Computed values

Within isotropic Eliashberg theory in r2SCAN, hexagonal Al3Mg2Ni (#194) is found to have a superconducting temperature by isotropic Eliashberg theory in r2SCAN of 0.0 K.